First-principles data

PBEsol+SOC run on CuNdSi in P6_3/mmc (remark: other calculations of this phase find no net moment) finished: total moment μ_tot = 3.15 μB per formula unit
DFT-r2SCAN run on SnZrLi in P6_3/mmc finished: net magnetic moment = 0.00 μB/formula unit
DFT-PBEsol run on Zn2CoMn in P4/mmm (remark: another spin order may be lower) finished: total magnetic moment per formula unit = 4.28 μB
DFT-r2SCAN run on MnFe3Si4 in R3 finished: total spin moment per formula unit = 5.16 μB
DFT-r2SCAN run on V4NbTi in F-43m finished: net magnetic moment = 1.6 μB per formula unit
DFT-r2SCAN run on AlGaAc2O6 in Fm-3m finished: total magnetic moment per formula unit = 0.00 μB
r²SCAN+SOC run on tetragonal RuSrO3 in I4/mcm finished: magnetic moment = 2.00 μB/formula unit
DFT-r2SCAN run on α-Pt12Si5 finished: total magnetic moment = 0.00 μB/formula unit
DFT-r2SCAN run on RaSiI in I-4 finished: net moment per formula unit = 0.00 μB
DFT-r2SCAN run on Rb2CuO2 in I4/mmm (remark: the magnetic order is undecided) finished: magnetic moment per formula unit = 0.00 μB
DFT-r2SCAN run on V5Co2 in I4/mmm finished: magnetic moment per formula unit = 2.32 μB
DFT-r2SCAN run on Cu2O(SeO3) in C2/m finished: total spin moment = 0.00 μB per formula unit
DFT-r2SCAN run on AlZr5Sb3 in P6_3/mcm finished: total spin moment = 0.00 μB per formula unit
r²SCAN+U run on Ni4MgO8 in R-3m finished: total moment μ_tot = 0.00 μB per formula unit
DFT-r2SCAN run on Ni3Ir7 in C2/m finished: magnetic moment = 4.87 μB/formula unit
TM run on MnBaO2 in P3_121 (remark: other calculations of this phase find no net moment) finished: total magnetic moment per formula unit = 5.00 μ_B
HSEsol run on Be3AgBSe5 in P1 finished: net magnetic moment = 0.00 μB per formula unit
DFT-r2SCAN run on HgTiO3 in R-3c finished: net moment = 0.00 μB/formula unit
HSE12 run on CoY2Si2 in C2/m finished: net magnetic moment = 2.51 μB/formula unit
DFT-r2SCAN run on Pt2FeW in P4/mmm finished: total magnetic moment = 0.00 μB per formula unit
r²SCAN+rVV10 run on Al2Zn12AgCs in Amm2 finished: total magnetic moment = 0.00 μB/formula unit
vdW-DF3-opt2 run on SnBi2I2 in R-3m finished: total magnetic moment per formula unit = 0.00 μ_B
DFT-r2SCAN run on CoNi2 in P21/m finished: magnetic moment = 3.29 μB per formula unit
DFT-r2SCAN run on Cu4LaBa in P6/mmm finished: total magnetic moment per formula unit = 0.00 μ_B